First-principles data

## cadmium carbodiimide (CdCN2) (R-3m, rhombohedral), (01-12) facet
band alignment in G0W0 (on r2SCAN's bands) results
surface ionisation energy by G0W0 at the most stable face: 6.36 eV
surface electron affinity by G0W0: 2.14 eV